Rh5Ga2P (Pbam, #55); r2SCAN; imaginary dielectric function ε2 (interband only) at 0.5 eV: 67; imaginary dielectric function ε2 (interband only) at 0.75 eV: 45; imaginary dielectric function ε2 (interband only) at 1 eV: 39; imaginary dielectric function ε2 (interband only) at 1.25 eV: 34; imaginary dielectric function ε2 (interband only) at 1.5 eV: 30; imaginary dielectric function ε2 (interband only) at 2 eV: 26
ZrCuAl2 (P4/mmm, #123); r2SCAN; imaginary dielectric function ε2 (interband only) at 0.5 eV: 26; imaginary dielectric function ε2 (interband only) at 0.75 eV: 24; imaginary dielectric function ε2 (interband only) at 1 eV: 23; imaginary dielectric function ε2 (interband only) at 1.25 eV: 19; imaginary dielectric function ε2 (interband only) at 1.5 eV: 16; imaginary dielectric function ε2 (interband only) at 2 eV: 13
Sc2RhIr (P4/mmm, #123); r2SCAN; imaginary dielectric function ε2 (interband only) at 0.5 eV: 97; imaginary dielectric function ε2 (interband only) at 0.75 eV: 81; imaginary dielectric function ε2 (interband only) at 1 eV: 47; imaginary dielectric function ε2 (interband only) at 1.25 eV: 31; imaginary dielectric function ε2 (interband only) at 1.5 eV: 21; imaginary dielectric function ε2 (interband only) at 2 eV: 10
Sr2Ir4SnAs3 (P-4m2, #115); r2SCAN; imaginary dielectric function ε2 (interband only) at 0.5 eV: 48; imaginary dielectric function ε2 (interband only) at 0.75 eV: 42; imaginary dielectric function ε2 (interband only) at 1 eV: 33; imaginary dielectric function ε2 (interband only) at 1.25 eV: 27; imaginary dielectric function ε2 (interband only) at 1.5 eV: 23; imaginary dielectric function ε2 (interband only) at 2 eV: 12